Fe3Sn [P63/mmc], -0.5% biaxial strain in the (10-10) plane by HSEsol (remark: doubtful) → strain energy per atom 0.501 meV/atom, ⟨σ_∥⟩ (tension positive) -0.888 GPa
kawazulite (Bi2Te2Se), +3% uniaxial deformation along [11-20] by optB86b-vdW → strain energy per atom 4.394 meV/atom, uniaxial stress σ (positive in tension) 1.414 GPa
wurtzite MgSe [P63mc], +1.5% uniaxial strain along [1-100] by PBEsol → strain energy per atom 0.739 meV/atom, uniaxial stress σ (positive in tension) 0.622 GPa
La2Au2CuPt3 [Cm], +1.2% biaxial strain in the (001) plane by r2SCAN → strain energy per atom 2.208 meV/atom, ⟨σ_∥⟩ (tension positive) 1.510 GPa
Y2H2SeS3 [Pm, No. 6], -1.5% uniaxial deformation along [010] by optB88-vdW → strain energy per atom 1.162 meV/atom, uniaxial stress σ (positive in tension) -1.151 GPa
LaLuCu2O2Se2 [P4mm, No. 99], -2.4% uniaxial deformation along [100] by r2SCAN → strain energy per atom 4.558 meV/atom, uniaxial stress σ (positive in tension) -3.582 GPa
BAlAs2 [Pmm2, No. 25], (001)-plane biaxial strain: -3% by LDA → strain energy per atom 18.86 meV/atom, ⟨σ_∥⟩ (tension positive) -5.966 GPa
Sr2Ca2SbBiO [I4mm, No. 107], +1% uniaxial deformation along [001] by r2SCAN → strain energy per atom 0.627 meV/atom, uniaxial stress σ (positive in tension) 0.698 GPa
FrK4Br5 [Immm, No. 71], +3.6% uniaxial deformation along [010] by r²SCAN+D3(BJ) → strain energy per atom 4.830 meV/atom, uniaxial stress σ (positive in tension) 1.035 GPa
Ba2InO3Br [P4/nmm, No. 129], (001)-plane biaxial strain: -1% by PBEsol → strain energy per atom 1.869 meV/atom, ⟨σ_∥⟩ (tension positive) -1.527 GPa
Cs2Al2P2S [C2/m, No. 12], (001)-plane biaxial strain: -2% by PBEsol+D3(BJ) → strain energy per atom 6.092 meV/atom, ⟨σ_∥⟩ (tension positive) -1.926 GPa
Cs2Sr2PBi [P4mm, No. 99], (100)-plane biaxial strain: -1.5% by r2SCAN → strain energy per atom 2.496 meV/atom, ⟨σ_∥⟩ (tension positive) -0.610 GPa
davemaoite (calcium metasilicate) [Pm-3m, No. 221], (110)-plane biaxial strain: +4.5% by CHGNet 0.3.0+D3(BJ) (machine-learned potential) → strain energy per atom 50.30 meV/atom, ⟨σ_∥⟩ (tension positive) 18.73 GPa
SnSi4Ge2C [Pm], +1% biaxial strain in the (001) plane by PET-OMAD-S (machine-learned potential) → strain energy per atom 1.812 meV/atom, ⟨σ_∥⟩ (tension positive) 1.544 GPa
copper(II) sulfide (CuS) [P63mc, No. 186], under biaxial strain of +2.4% in the (0001) plane, other dimensions fixed by PET-OMat-S (machine-learned potential) → strain energy per atom 11.04 meV/atom, ⟨σ_∥⟩ (tension positive) 3.957 GPa
gallium(III) sulfide (Ga2S3) [Cm, No. 8], +1.6% uniaxial deformation along [001] by PBEsol → strain energy per atom 0.475 meV/atom, uniaxial stress σ (positive in tension) 0.535 GPa
Li2SnGeS4 [Cm], -1% biaxial strain in the (100) plane by LAK → strain energy per atom 1.226 meV/atom, ⟨σ_∥⟩ (tension positive) -0.861 GPa
GaAl3N2P2 [P3m1, No. 156], under biaxial strain of +1.5% in the (11-20) plane, other dimensions fixed by OFR2 → strain energy per atom 5.820 meV/atom, ⟨σ_∥⟩ (tension positive) 3.962 GPa
NbNi2 [P63/mmc, No. 194], (0001)-plane biaxial strain: -3% by CHGNet 0.3.0 (machine-learned potential) → strain energy per atom 11.27 meV/atom, ⟨σ_∥⟩ (tension positive) -5.167 GPa
zirconium monogermanide (ZrGe) [Cmcm, No. 63], under biaxial strain of +3% in the (001) plane, other dimensions fixed by PET-OMAD-S (machine-learned potential) → strain energy per atom 26.95 meV/atom, ⟨σ_∥⟩ (tension positive) 7.306 GPa
Ca4SeTe3 [Cmmm, No. 65], +1.5% uniaxial deformation along [010] by SevenNet-l3i5 (machine-learned potential) → strain energy per atom 1.391 meV/atom, uniaxial stress σ (positive in tension) 0.929 GPa
2H-silicon carbide, +1.2% [11-20]/[1-100] shear strain by PET-OMAD-S (machine-learned potential) → strain energy per atom 0.856 meV/atom, shear stress τ 2.234 GPa
Ti [R-3m], +1.6% uniaxial strain along [1-100] by GFN1-xTB (tight binding) → strain energy per atom 2.928 meV/atom, uniaxial stress σ (positive in tension) 2.626 GPa
AlScN2 [C2/m, No. 12], (100)-plane biaxial strain: +1.5% by r²SCAN-L → strain energy per atom 6.820 meV/atom, ⟨σ_∥⟩ (tension positive) 7.761 GPa
Ga3AlP2Sb2 [P3m1], +2% uniaxial strain along [11-20], other dimensions held by PET-OMat-S (machine-learned potential) → strain energy per atom 2.982 meV/atom, uniaxial stress σ (positive in tension) 1.853 GPa
MnAl5 [P-62m, No. 189], (0001)-plane biaxial strain: +0.5% by LDA → strain energy per atom 0.639 meV/atom, ⟨σ_∥⟩ (tension positive) 1.399 GPa
K2AgSb [Cmcm], -2.25% uniaxial strain along [100], other dimensions held by WC → strain energy per atom 2.228 meV/atom, uniaxial stress σ (positive in tension) -1.002 GPa
Hf4MgC2As [P-6m2, No. 187], +1.6% uniaxial deformation along [0001], cell otherwise fixed by SevenNet-l3i5 (machine-learned potential) → strain energy per atom 1.644 meV/atom, uniaxial stress σ (positive in tension) 1.890 GPa
BaVNiP2 [I-4m2, No. 119], (001)-plane biaxial strain: +2% by MACE-MPA-0 (machine-learned potential) → strain energy per atom 5.485 meV/atom, ⟨σ_∥⟩ (tension positive) 2.169 GPa
HgMg3Te4 [Amm2, No. 38], -2% uniaxial deformation along [001] by LDA → strain energy per atom 0.805 meV/atom, uniaxial stress σ (positive in tension) -0.375 GPa
Sn2Ge5Te7 [R-3m, No. 166], +2% uniaxial deformation along [0001] by r2SCAN → strain energy per atom 2.130 meV/atom, uniaxial stress σ (positive in tension) 1.194 GPa
CaIn2SnO6 [R3, No. 146], (10-10)-plane biaxial strain: -0.75% by PBEsol → strain energy per atom 1.004 meV/atom, ⟨σ_∥⟩ (tension positive) -1.654 GPa